Simulation summary

Formula, Symmetry, Theory, Result
Hg3BeSe2Te2, "Pmm2, no. 25", r²SCAN, cell volume 230.4 Å³; number of atoms in the cell 8
Ag2GaCrO4, P2/m, r2SCAN+U, cell volume 95.92 Å³; number of atoms in the cell 8
IrRh2Al3, "P4/mmm, no. 123", r²SCAN, cell volume (Z = 1) 79.61 Å³
W2MoS9, "P-3m1, no. 164", AM05, cell volume 300.8 Å³; number of formula units Z 1
BaAc9ON8H, "P4/mmm, no. 123", r2SCAN+rVV10, cell volume 416.6 Å³; number of atoms in the cell 20; volume per atom 20.83 Å³
(HClO)(Cl2), "P21/c, no. 14", r2SCAN+D4, cell volume 446.2 Å³; number of atoms in the cell 20; volume per atom 22.31 Å³
Li5Cd2Pb2, P-3m1, r²SCAN, cell volume 176.8 Å³; number of atoms in the cell 9
KRbTiBrCl5, "Imm2, no. 44", HSE, cell volume (Z = 2) 524.3 Å³
ScInN2, Fd-3m, r²SCAN, cell volume 768.0 Å³; number of formula units Z 16
Pt2GeSi, "Cm, no. 8", PET-OMat-S (machine-learned potential), cell volume (32 atoms) 514.8 Å³
Ba2Mg4AgSn3, P-4m2, r²SCAN, cell volume (Z = 1) 286.7 Å³
TiTa7, "P4/mmm, no. 123", MACE-MPA-0 (machine-learned potential), cell volume 144.7 Å³; number of formula units Z 1
Co28Ni, "I-43m, no. 217", r²SCAN, cell volume (58 atoms) 629.9 Å³
Fe-microcline (KFeSi3O8), -, r2SCANh, cell volume (26 atoms) 376.2 Å³
Hf2NbCN2, "P3m1, no. 156", GGA-PBEsol, cell volume 68.13 Å³; number of atoms in the cell 6
Sr2PH, "P3m1, no. 156", GGA-PBEsol, cell volume (Z = 1) 114.4 Å³
LiCO3, "R-3c, no. 167", r²SCAN, cell volume (hexagonal axes) 286.3 Å³; number of formula units Z 6
FeSbF6, "R-3, no. 148", r2SCAN+U, "cell volume (hexagonal axes, 24 atoms) 356.9 Å³"
Fe3As, "Pm-3n, no. 223", HSE, cell volume (8 atoms) 105.0 Å³; volume per atom 13.13 Å³
Ta2NbN3, P-6m2, LDA, cell volume 62.42 Å³; number of formula units Z 1
ZrVSi2, "P21/m, no. 11", WC, cell volume 122.6 Å³; number of formula units Z 2
K2NiF5, P4/mmm, r2SCAN+U, cell volume (Z = 1) 128.4 Å³
Ti2AlSb3, P-4m2, GGA-PBEsol, cell volume (Z = 1) 118.9 Å³; volume per atom 19.82 Å³
BaSiI, "Pmm2, no. 25", r²SCAN, cell volume 502.3 Å³; number of formula units Z 4; volume per atom 41.86 Å³